Calculations on B2 IrAl [Pm-3m] with PET-OMAD-S (machine-learned potential) (remark: without LO-TO splitting) yield a highest zone-center phonon of 286 cm⁻¹.